At the MACE-MPA-0 (machine-learned potential) level, Ba2Sr2IrRhO8 (Amm2) shows a volume of the conventional unit cell (28 atoms) of 424.3 Å³.
At the PET-OMAD-S (machine-learned potential) level, MoO3 (#173) shows a volume of the conventional unit cell of 96.97 Å³ and a number of atoms in the cell of 8.
At the HSE06 hybrid DFT level, InGaB2Sb4 (#38) shows a conventional cell volume of 389.5 Å³, a number of formula units Z of 2 and a volume per atom of 24.34 Å³.
At the DFT (PBEsol) level, NiRu3 (C2/m) shows a unit cell volume (8 atoms) of 101.8 Å³ and a volume per atom of 12.73 Å³.